Computed values

compound & space group & method & mean Bader basin volume (Sc) [Å³] & mean Bader basin volume (Mg) [Å³] & mean Bader basin volume (Ge) [Å³] \\
\hline
ScMgGe & P$\bar{6}$2m & DFT-r2SCAN & 13.6 & 6.5 & 38.7 \\